## Ni₆PtB₃ in P2₁/m, no. 11
r²SCAN results
unit-cell volume: 196.6 Å³
number of atoms in the cell: 20

## NbW₄Mo in Cmm2, no. 35
r²SCAN results
unit-cell volume: 193.7 Å³
number of formula units Z: 2

## CsSrAs in Pnma, no. 62
HSE06+D3 results
unit-cell volume (12 atoms): 421.9 Å³

## LaPd7 in Fm-3m
r²SCAN results
unit-cell volume: 530.9 Å³
number of atoms in the cell: 32

## K₂CoIO₆ in I4/mmm, no. 139
r2SCAN+rVV10 results
unit-cell volume (20 atoms): 242.4 Å³
volume per atom: 12.12 Å³

## Na₂TiWN₄ in I4̄, no. 82
r²SCAN results
unit-cell volume: 235.8 Å³
number of atoms in the cell: 16

## Cs₂La₂Bi₂S in I4/mmm, no. 139
PET-OMat-S (machine-learned potential) results
unit-cell volume: 624.9 Å³
number of formula units Z: 2
volume per atom: 44.64 Å³

## Sc4Ni in I4/m
PET-OMat-S (machine-learned potential) results
unit-cell volume: 211.6 Å³
number of formula units Z: 2

## Ba₂HfSe₂S₂ in I4/mmm, no. 139
r2SCAN+rVV10 results
unit-cell volume (Z = 2): 398.9 Å³
volume per atom: 28.49 Å³

## Ta₃Si₅ in Pmmm, no. 47
PBE results
unit-cell volume (Z = 1): 124.1 Å³
volume per atom: 15.51 Å³

## Mn2CoSb in Cmcm
r²SCAN results
unit-cell volume: 253.0 Å³
number of formula units Z: 4

## TiNiCo₂Al₁₀ in I4/mmm, no. 139
MACE-MPA-0 (machine-learned potential) results
unit-cell volume: 417.1 Å³
number of formula units Z: 2

## AuAg₆In₂ in C2/m, no. 12
LDA results
unit-cell volume: 308.9 Å³
number of atoms in the cell: 18
volume per atom: 17.16 Å³

## Ti₄CN₂ in I4̄m2, no. 119
PBEsol results
unit-cell volume: 150.9 Å³
number of atoms in the cell: 14
volume per atom: 10.78 Å³

## CrTaN₂ in Cm, no. 8
r²SCAN results
unit-cell volume (Z = 2): 79.17 Å³
volume per atom: 9.896 Å³

## La3Al2Si3 in Cmcm
r²SCAN results
unit-cell volume: 772.5 Å³
number of atoms in the cell: 32

## CdZn2O3 in Imm2
LDA results
unit-cell volume (Z = 2): 153.1 Å³

## Pd5Au2Sb in I4/mmm
r²SCAN results
unit-cell volume (Z = 2): 258.6 Å³

## ordered CdTe₀.₅Se₀.₅ in P4̄m2, no. 115
PBEsol results
unit-cell volume (4 atoms): 124.8 Å³
volume per atom: 31.21 Å³

## Ta₂Rh₃Ir₃ in Pmmm, no. 47
r²SCAN results
unit-cell volume: 117.0 Å³
number of atoms in the cell: 8

## Pd2Au in C2/c
PBEsol results
unit-cell volume (12 atoms): 184.6 Å³

## Ba2NbS2Se2 in I4/mmm
PET-OMat-S (machine-learned potential) results
unit-cell volume: 391.9 Å³
number of formula units Z: 2
volume per atom: 27.99 Å³

## 2H-zinc selenide
LDA results
unit-cell volume: 89.00 Å³
number of formula units Z: 2
volume per atom: 22.25 Å³

## rubidium cobalt trichloride (RbCoCl₃) in P6₃/mmc, no. 194
r2SCAN+U+rVV10 results
unit-cell volume: 246.8 Å³
number of formula units Z: 2